DFT results

Crystal; Space group; Functional; Bulk modulus B_0 [GPa]
CrInNbO₇; P1̄; r2SCAN+rVV10; 41